Within PET-MAD-S 1.6 (machine-learned potential), HfTiAu2 in P4mm is found to have a cell volume V of 72.53 Å³ and a number of formula units Z of 1.
Within GGA-PBE, tetragonal Cd<sub>3</sub>S<sub>2</sub>Se in I-4m2, no. 119 is found to have a cell volume V (12 atoms) of 332.5 Å³.
Within r2SCAN+D4, rhombohedral CdS<sub>3</sub>Se<sub>2</sub>Zn<sub>4</sub> in R3m, no. 160 is found to have a cell volume V (hexagonal axes) of 651.0 Å³ and a number of atoms in the cell of 30.
Within revPBE+D3, CsCl-type caesium auride is found to have a cell volume V (Z = 1) of 78.56 Å³ and a volume per atom of 39.28 Å³.
Within GGA-PBE, cubic ClCsO<sub>4</sub> in F-43m, no. 216 is found to have a cell volume V of 528.2 Å³ and a number of atoms in the cell of 24.
Within MACE-MPA-0 (machine-learned potential), Pb2ZrRuO6 in R3m is found to have a cell volume V (hexagonal axes, 30 atoms) of 416.7 Å³ and a volume per atom of 13.89 Å³.
tetragonal lithium trifluoroberyllate (LiBeF<sub>3</sub>) in P-42<sub>1</sub>c, no. 114 was studied in r2SCAN+rVV10, where its cell volume V (Z = 8) equals 540.4 Å³ and its volume per atom equals 13.51 Å³.
Within r²SCAN, Fe3ZnSb12 in R-3 is found to have a cell volume V (hexagonal axes) of 1205 Å³ and a number of formula units Z of 3.